First-principles data

formula, symmetry, functional, remark, result
α-VIr, Cmmm, HSE06, -, cell volume (Z = 4) 107.4 Å³
Be2(BO3)F, R-3c, r²SCAN, -, unit-cell volume (hexagonal axes) 425.5 Å³; number of formula units Z 6
zincblende SiGe, -, revPBE, -, volume of the unit cell 177.8 Å³; number of formula units Z 4
Fe3CoPtNi7, Pmmm, r2SCAN+rVV10, -, volume of the conventional unit cell (Z = 1) 134.8 Å³
DyAl, Pm-3m, PET-OMat-S (machine-learned potential), -, unit cell volume 46.39 Å³; number of atoms in the cell 2
KLi2BO3, Pmmn, r²SCAN, -, unit cell volume 164.4 Å³; number of formula units Z 2
ZrTiCl6, Fm-3m, PBEsol, not the ground state, unit cell volume 923.6 Å³; number of formula units Z 4
ZrNi4As2, P42/mnm, PBE, -, unit-cell volume (Z = 2) 188.0 Å³
La6Sn3O2, I4/mmm, PBEsol, -, unit cell volume (Z = 2) 617.3 Å³
ScAl3N4, P-43m, r²SCAN, -, unit-cell volume 91.12 Å³; number of formula units Z 1
K2Ni9In7Sb4, R-3m, r2SCAN+rVV10, -, "unit cell volume (hexagonal axes, Z = 3) 1316 Å³"
Tl2SnS3, C2/m, r2SCAN0, -, unit cell volume 678.7 Å³; number of atoms in the cell 24
Fe3SnSi, R3m, PBE, -, unit cell volume (hexagonal axes) 431.9 Å³; number of formula units Z 6
Pd6In2SnSb, Pmm2, r²SCAN, -, unit-cell volume (10 atoms) 188.8 Å³
ZrAgZn2, Fm-3m, PBEsol, -, conventional cell volume 259.1 Å³; number of formula units Z 4; volume per atom 16.19 Å³
BiSn2Se2I3, P3m1, r2SCAN+rVV10, -, unit cell volume (Z = 1) 278.6 Å³